Simulation summary

In5Se5Cl (P2_1/m, monoclinic) by r²SCAN+rVV10 → nearest-neighbour bond length d(In–Se) 2.63 Å, nearest-neighbour bond length d(In–Cl) 2.91 Å
Si(001)/NiSi(010) heterointerface with Sb atoms occupying Si sites, sheet concentration of 1.69×10¹⁴ atoms/cm² by HSE06 hybrid DFT (remark: an idealized interface; the same calculation in r2SCAN failed its lab check) → electron barrier change due to interface doping, Φ_Bn(doped) − Φ_Bn(clean) -0.26 eV
LaCuSn (P63/mmc) by r²SCAN + SOC (remark: The undoped crystal's own electrons and holes change the coefficient by 10 μV/K or more up to 10²⁰ per cm³ at 300 K, up to 10²¹ at 600 K and up to 10²¹ at 900 K, and the second set's often at heavier doping and lower temperature too. Those values, of which some even have their sign reversed, hang on the overlap, and on giving electrons and holes the same relaxation time. r2SCAN can close a real gap. HSE06 gives these bands no gap) → intrinsic conductivity per unit relaxation time (σ/τ) at room temperature 78 ×10¹⁸ per Ω m s, intrinsic conductivity per unit relaxation time (σ/τ) at T = 600 K 77 ×10¹⁸ per Ω m s, intrinsic conductivity per unit relaxation time (σ/τ) at T = 900 K 78 ×10¹⁸ per Ω m s
CuGe6Te7 (R-3, rhombohedral) by r²SCAN+rVV10 → energy per unit area required to peel a layer from the bulk 34.6 meV/Å², exfoliation energy excluding the vdW contribution 21.1 meV/Å²
Hf2TaNbC4 (P2/m, monoclinic) by r2SCAN meta-GGA → resistivity–mean free path product along the worst axis 11.0 ×10⁻¹⁶ Ω m²
Pb2MgUO6 (P21/c) by HSE06 hybrid DFT → calculated band gap 2.77 eV
R-3m Bi2Te2S(0001) on Fd-3m Si(100), fit 4 by r²SCAN+rVV10 → work of separation 0.681 J/m², minimum distance across the interface d_min 2.60 Å
HfPtPdCu (I-4m2, tetragonal) by HSE06 hybrid DFT (remark: doubtful: it includes the strain energy of another functional's geometry) → formation energy -0.89 eV per atom
La4MnOS6 (P6_3mc, hexagonal) by r2SCAN meta-GGA → average on-site IFC (La) 130 N/m, average on-site IFC (Mn) 67 N/m, average on-site IFC (O) 120 N/m, average on-site IFC (S) 89 N/m
Na3Ce2TiS6 (C2/m, monoclinic) by r2SCAN meta-GGA → distance to the convex hull 50 meV atom⁻¹, cohesion energy 4.68 eV per atom, density 3.56 g/cm3
CsH5P2O6 (C2/c, monoclinic) by r2SCAN meta-GGA → ∂E_g/∂p 256 meV/GPa, calculated volume deformation potential of the band gap a_V -2.39 eV, calculated volume deformation potential of the minimum direct band gap -2.33 eV, B 9.3 GPa
La4Y2Ge3Se3 (P-1, triclinic) by GGA-PBEsol → calculated band gap 0.00 eV